formula & symmetry & method & result \\
\hline
Al1 Lu2 O6 Sc1 & P-6m2 & MACE-MPA-0+D3(BJ) (machine-learned potential) & cell volume V (Z = 1) 120.8 Å³ \\
Al1 Ga1 Ni8 Y2 & Cmmm & DFT-PBEsol & volume of the unit cell (24 atoms) 326.7 Å³; volume per atom 13.61 Å³ \\
Sb4 Si3 & P31c & PET-OMat-S (machine-learned potential) & unit cell volume (Z = 4) 845.6 Å³ \\
Ag1 Au2 Bi2 Fr1 K2 & C2/m & PET-MAD-S 1.6+D3(BJ) (machine-learned potential) & unit cell volume 532.1 Å³; number of formula units Z 2 \\
niobium phosphide & P-6m2 & DFT-PBE & unit cell volume 32.04 Å³; number of formula units Z 1; volume per atom 16.02 Å³ \\
Cd1 Cl5 Cs1 Pb1 & C2/c & r²SCAN+rVV10 & volume of the unit cell 1097 Å³; number of atoms in the cell 32 \\
C4 Nb1 Ta5 & P4/m & PET-OMat-S (machine-learned potential) & unit cell volume 122.5 Å³; number of formula units Z 1; volume per atom 12.25 Å³ \\
Mo1 O5 Zn2 & C2/c & DFT-r2SCAN & volume of the conventional unit cell (Z = 8) 771.2 Å³ \\
CsCl-type RuSi & Pm-3m & DFT-PBEsol & volume of the conventional unit cell 24.76 Å³; number of atoms in the cell 2; volume per atom 12.38 Å³ \\
Cs3 Nb1 O4 & Imm2 & PET-MAD-S 1.6+D3(BJ) (machine-learned potential) & volume of the unit cell 403.6 Å³; number of atoms in the cell 16; volume per atom 25.23 Å³ \\
Mg2ZnO3 & P4/nmm & DFT-PBEsol & cell volume V (12 atoms) 113.8 Å³ \\
A15 Cr3Ga & - & vdW-DF3-opt2 & unit cell volume 94.72 Å³; number of formula units Z 2; volume per atom 11.84 Å³ \\